First-principles data

With r²SCAN+rVV10, we obtain for Zn₂SnSe₄ in P4̄2m a mean electron effective mass of 0.18 electron masses.
With r2SCAN, we obtain for Zn₄O₃S in I4̄2m a largest Pockels coefficient of 3.14 pm/V, a largest n3r of 34.1 pm/V and a largest n3r over the permittivity along the field of 3.50 pm/V.
Calculations on Ti₆NiPt in F4₁32 (superlattice with a 2 + 2 repeat) with EAM (force field) yield a bulk modulus of 119 GPa.
With r²SCAN with HSE06 band edges, we obtain for aluminum at the zinc position in BiZn₂VO₆ in P1̄ (Wyckoff position 2i (0.28, 0.91, 0.59), at the chemical potential limit that most favours the defect) (remark: further charges may be stable) a formation energy with Fermi level at valence band top (charge +1) of -1.88 eV.
Calculations on PaVI₆ in P3̄1m with r²SCAN+U+rVV10 yield an energy above hull of 4 meV/atom, a density of 5.30 g/cm³ and a formation energy with spin-orbit coupling of -0.973 eV/atom.
Calculations on MgIn₂Se₂S₂ in R3̄m with r²SCAN + spin-orbit coupling yield a undoped Seebeck coefficient (a, 900 K) of -724 μV/K and a undoped Seebeck coefficient (c, 900 K) of -881 μV/K.
With r2SCAN, we obtain for Pt₄Cu₃Al in I4/mmm a bulk modulus of 214 GPa.
With r2SCAN, we obtain for antiperovskite Ca₃PN in Pnma a vibrational free energy (50 K) of 43 meV/atom, a vibrational free energy (100 K) of 40 meV/atom, a vibrational free energy (200 K) of 26 meV/atom, a vibrational free energy (298 K) of 3 meV/atom, a vibrational free energy (600 K) of -110 meV/atom and a vibrational free energy (1000 K) of -317 meV/atom.
Calculations on Ag5BiSe5 in C2/m with r2SCAN yield a reflectance (450 nm) of 39 %, a reflectance (550 nm) of 39 %, a reflectance (633 nm) of 35 % and a reflectance (650 nm) of 34 %.
With r²SCAN + spin-orbit coupling, we obtain for YFeRuSi₂ in I4̄m2 a magnetic anisotropy constant of 0.33 MJ/m³ and a magnetic anisotropy energy of 0.16 meV per magnetic atom.
With r2SCAN, we obtain for amorphous Si61Sr21Ge18 oxide (remark: a learned potential made the glass) a static dielectric constant of 6.335.
Calculations on Hf₃Mo₃As₂P in P6̄2m with r2SCAN yield a unscreened plasma energy of free electrons of 2.52 eV, a least unscreened plasma energy over polarisations of 1.93 eV, a lowest plasmon of 21.19 eV, a sunlight absorbed by an opaque piece of 50 %, a daylight through a 10 nm film of 18 % and a width of hyperbolic range of 0.00 eV.
Calculations on MgNb₂Si in P1̄ with r2SCAN yield a net magnetic moment of 0.00 μB per atom.
With r2SCAN, we obtain for La3GdZr4O14 in R-3m an other spins edge below the valence band top of 0.04 eV and an other spins edge above the conduction band bottom of 0.04 eV.
Calculations on orthorhombic GeS(100) deposited on rhombohedral Sb₂Te₃(0001) with r²SCAN+rVV10 yield a work of separation of 0.33 J/m², a shortest distance across of 3.58 Å and an interface dipole of 0.00 eV.
With r2SCAN, we obtain for the (101) surface plane of ZrRh₄Zn₂Ga in P4/mmm (terminated by Rh over ZrGa) a work function of 4.06 eV.
With r²SCAN+rVV10 with HSE06 band edges, we obtain for nickel at the bismuth position in Rb₃Ac₂BiS₆ in C2/m an emission width at 300 K (hole capture at charge -2) of 0.46 eV.
With r2SCAN, we obtain for RbLa(CO₃)₂ in C2/c an electron mass (at 10° from the normal to the bc plane) of 1.6 m_e, an electron mass (along b) of 2.3 m_e and an electron mass (at 10° from c) of 12 m_e.
With r2SCAN, we obtain for thallium antimony telluride in C2/m a bulk modulus of 33 GPa.
With r2SCAN, we obtain for CaPd2PtB in P4mm an absorption of a small sphere in water (400 to 700 nm) of 16 μm²/μm³ and an absorption of a small sphere in water (700 to 1350 nm) of 5.4 μm²/μm³.
Calculations on the 121Sb Mössbauer spectrum of Ba2AgZn3Sb4 in P-4m2 with r²SCAN+rVV10 yield a mean isomer shift against InSb of -0.04 mm/s.
Calculations on CsReCl₂F₆ in P2₁/c with r2SCAN yield a mean Bader charge (Cs) of 0.94 e, a mean Bader charge (Re) of 2.92 e, a mean Bader charge (Cl) of 0.01 e and a mean Bader charge (F) of -0.65 e.
Calculations on BaIr₂Zn₂B in P4/mmm with r2SCAN yield a wavelength (dip in reflectance) of 660 nm and a reflectance (dip in reflectance) of 39 %.
Calculations on MgRh₂In in Fm3̄m with TM yield a density of states within about 0.2 eV of the Fermi level of 0.334 states/eV per atom and a mean Fermi velocity of 6.902 10⁵ m/s.